Q: What does rMS-RPBEl give for α-cristobalite SiO2 (P41212)?
A: The cell volume V (12 atoms) is 189.8 Å³ and the volume per atom is 15.82 Å³.

Q: What does HSEsol give for Mg8Cd7GeSe8S8 (Cm)?
A: The cell volume V (Z = 2) is 1610 Å³ and the volume per atom is 25.15 Å³.

Q: What does r2SCAN meta-GGA give for rhombohedral Sc2Ga2AlN5 (R3m)?
A: The cell volume V (hexagonal axes) is 371.9 Å³ and the number of formula units Z is 3.

Q: What does HSE06 hybrid DFT give for K2PdF6 (P-3m1)?
A: The cell volume V (Z = 1) is 137.3 Å³.

Q: What does r2SCAN meta-GGA give for MoFe2 Laves phase?
A: The cell volume V (Z = 4) is 156.5 Å³ and the volume per atom is 13.04 Å³.

Q: What does r²SCAN+U give for orthorhombic SnV2O5 (Cmcm)?
A: The cell volume V (32 atoms) is 391.7 Å³ and the volume per atom is 12.24 Å³.

Q: What does r²SCAN+rVV10 give for monoclinic CuCdBr3 (Cc)?
A: The cell volume V (20 atoms) is 551.0 Å³ and the volume per atom is 27.55 Å³.

Task: estimate the CHGNet 0.3.0+D3(BJ) (machine-learned potential) result for YGaSe3 (P3m1).
Answer: cell volume V (Z = 1) 133.2 Å³

Q: What does PET-MAD-S 1.6 (machine-learned potential) give for LaPt2Ag2 (Fmmm)?
A: The cell volume V is 417.2 Å³ and the number of atoms in the cell is 20.

Q: What does DFT (PBEsol) give for trigonal Cd3Mg3S2Se4 (P3m1)?
A: The cell volume V (Z = 1) is 311.7 Å³.

Q: What does DFT (PBE) give for monoclinic TiWNi2Si4 (P2/m)?
A: The cell volume V (Z = 1) is 107.4 Å³.

Q: What does optB86b-vdW give for rock-salt CaO (Fm-3m)?
A: The cell volume V (Z = 4) is 110.4 Å³ and the volume per atom is 13.80 Å³.

Task: estimate the r²SCAN+rVV10 result for rhombohedral In33As28S7 (R3).
Answer: cell volume V (hexagonal axes, 204 atoms) 5732 Å³

Task: estimate the DFT (PBEsol) result for rock-salt InN (Fm-3m).
Answer: cell volume V (Z = 4) 99.96 Å³

Task: estimate the HISS result for tetragonal HfPd9Sn2 (P4/mmm).
Answer: cell volume V 189.9 Å³, number of formula units Z 1 and volume per atom 15.83 Å³

Q: What does MACE-MPA-0 (machine-learned potential) give for orthorhombic ZrRuNiSi2 (F222)?
A: The cell volume V is 294.5 Å³ and the number of formula units Z is 4.